Crystal  Symmetry  Functional  Result
C6 Cr1 Si4 W1  P3m1, No. 156  SevenNet-l3i5 (machine-learned potential)  unit-cell volume (12 atoms) 131.8 Å³; volume per atom 10.98 Å³
SiPF7  Pmn21  r2SCAN+rVV10  volume of the unit cell (18 atoms) 271.1 Å³
Sn3SSeTe  P3m1  DFT-r2SCAN  cell volume V (Z = 1) 170.9 Å³; volume per atom 28.48 Å³
alpha-MoSi2  I4/mmm  r2SCAN+rVV10  volume of the conventional unit cell (6 atoms) 79.80 Å³
Cu3 Zr2  P4/nmm, No. 129  r2SCAN+SOC  unit cell volume (10 atoms) 160.9 Å³
Ge5 Si3  Amm2, No. 38  DFT-PBEsol  unit cell volume 346.4 Å³; number of formula units Z 2
Ag2 Ga1 Pd1 Sc4  R$\bar{3}$m, No. 166  DFT-HSE06  cell volume (hexagonal axes) 463.8 Å³; number of atoms in the cell 24
La4Al3Ga  C2/m  DFT-PBEsol  unit cell volume (16 atoms) 402.1 Å³
Mo5 Ti1  Cmmm, No. 65  DFT-PBEsol  unit cell volume (Z = 2) 183.2 Å³; volume per atom 15.27 Å³
Na2ZnS2  Ibam  r2SCAN+rVV10  volume of the conventional unit cell 409.8 Å³; number of formula units Z 4
CdZnTe2  P-3m1  optB88-vdW  unit cell volume 245.3 Å³; number of formula units Z 2; volume per atom 30.67 Å³
Pb3 Se1 Te2  P$\bar{6}$m2, No. 187  rev-vdW-DF2  volume of the conventional unit cell (Z = 1) 207.0 Å³; volume per atom 34.50 Å³
Al1 Ge1  Cm, No. 8  DFT-PBEsol  cell volume (8 atoms) 165.3 Å³; volume per atom 20.66 Å³
Ga1 In1 Sb2  P4/mmm, No. 123  DFT (LDA)  unit cell volume (4 atoms) 101.1 Å³
ScZrAl  I4mm  OFR2  unit cell volume 123.5 Å³; number of atoms in the cell 6
Al2CS  R-3m  DFT-PBEsol  unit cell volume (hexagonal axes) 143.8 Å³; number of atoms in the cell 12
Co5 Fe2 Na2 Ni3 P6  P$\bar{4}$m2, No. 115  DFT-r2SCAN  volume of the unit cell (Z = 1) 231.7 Å³
C2 Cr1 Mo1 V1 W1  P4mm, No. 99  optB88-vdW  volume of the conventional unit cell 67.13 Å³; number of atoms in the cell 6
4H diamond (C)  -  CHGNet 0.3.0 (machine-learned potential)  unit cell volume 45.70 Å³; number of atoms in the cell 8
Be1 Te2 Zn1  I$\bar{4}$2d, No. 122  HSEsol  unit cell volume 395.5 Å³; number of formula units Z 4; volume per atom 24.72 Å³
Ba2BiSbO6  P4/mmm  DFT-PBEsol  conventional cell volume (Z = 1) 158.2 Å³; volume per atom 15.82 Å³
Pt1 Rh1 Zn2  Fm$\bar{3}$m, No. 225  DFT-r2SCAN  conventional cell volume (Z = 4) 218.1 Å³
Ag1 Ge1 Hf1  P$\bar{6}$m2, No. 187  DFT-r2SCAN  unit cell volume 53.39 Å³; number of atoms in the cell 3
Eu3 La1 Rh2 Si6  P6/mmm, No. 191  DFT-r2SCAN  volume of the unit cell (12 atoms) 255.0 Å³
Cu2 Mg1 Te2  P$\bar{3}$m1, No. 164  HSE06+D3  cell volume (Z = 1) 103.0 Å³
2H-AlP  -  PBE+D3  unit cell volume (4 atoms) 82.44 Å³; volume per atom 20.61 Å³
Ir1 Ru2 W1  Cmcm, No. 63  DFT-PBEsol  cell volume (Z = 4) 223.7 Å³
Pd1 Si2 Ti2  C2/m, No. 12  DFT-r2SCAN  conventional cell volume 300.4 Å³; number of atoms in the cell 20
Fe1 H30 Rh4 Y5  R$\bar{3}$m, No. 166  DFT-PBEsol  unit-cell volume (hexagonal axes, 120 atoms) 928.8 Å³
Ge1 S2  I$\bar{4}$2d, No. 122  DFT-HSE06  unit cell volume (12 atoms) 296.1 Å³
L10 PdZn  -  DFT (LDA)  unit cell volume (Z = 1) 26.50 Å³
Bi1 In1 Mg2  Pmmn, No. 59  DFT-r2SCAN  unit cell volume (8 atoms) 200.8 Å³; volume per atom 25.11 Å³